DFT results

With r²SCAN, we obtain for Si migration by the vacancy mechanism in GaP [F-43m] (zinc-blende, on Ga's site, paired with a vacancy of Ga, charge -2) a migration barrier for 3D percolation of 2.55 eV and a maximum E_saddle among steps that move the dopant of 2.55 eV. Calculations on ZnTe(110) on top of InGaAs2(100) [zincblende (110)] with HSE06 (remark: not checked against measurements) yield a valence-band offset (film minus the substrate) of -0.18 eV and a conduction-band offset (film minus the substrate) of 1.27 eV.